{"compound": "tetragonal LiI", "space_group": "No. 129", "system": "temperature: 300, bands: hse06, carriers: holes, doping: 19", "method": "AMSET (r2SCAN's bands fitted to HSE06's, with spin-orbit coupling)", "ratio of POP to total scattering rate for holes in the pristine crystal at T = 300 K [%]": 96, "Fröhlich scattering rate for holes in the pristine material at 300 K [per ps]": 105.0, "AMSET electrical conductivity at 300 K for a hole concentration of 10¹⁹ cm⁻³ [S/cm]": 27, "AMSET-predicted Seebeck coefficient α at nh = 10¹⁹ cm⁻³ and T = 300 K [μV/K]": 241}
{"compound": "antiperovskite Sr3SbN", "space_group": "Pm-3m", "system": "temperature: 300, bands: hse06, carriers: holes, doping: 19", "method": "AMSET without the carriers' screening of phonons (r2SCAN's bands fitted to HSE06's, with spin-orbit coupling)", "ratio of POP to total scattering rate for holes in the pristine crystal at T = 300 K [%]": 99, "Fröhlich scattering rate for holes in the pristine material at 300 K [per ps]": 69.4, "AMSET electrical conductivity at 300 K for a hole concentration of 10¹⁹ cm⁻³ [S/cm]": 92, "AMSET-predicted Seebeck coefficient α at nh = 10¹⁹ cm⁻³ and T = 300 K [μV/K]": 177}
{"compound": "trigonal Al4Ga2O9", "space_group": "No. 165", "system": "temperature: 300, carriers: holes, doping: 19", "method": "r2SCAN", "ratio of POP to total scattering rate for holes in the pristine crystal at T = 300 K [%]": 93, "Fröhlich scattering rate for holes in the pristine material at 300 K [per ps]": 28.0, "μp from AMSET at 300 K and 10¹⁹ holes/cm³ [cm2/V·s]": 9, "AMSET electrical conductivity at 300 K for a hole concentration of 10¹⁹ cm⁻³ [S/cm]": 15, "deformation potential E_def of the valence band [eV]": 1.5}
{"compound": "monoclinic SnS2", "space_group": "No. 7", "system": "temperature: 300, carriers: holes, doping: 19", "method": "r2SCAN", "ratio of POP to total scattering rate for holes in the pristine crystal at T = 300 K [%]": 77, "deformation potential E_def of the valence band [eV]": 2.0, "high-frequency dielectric constant ε∞ used in the AMSET calculation": 6.7}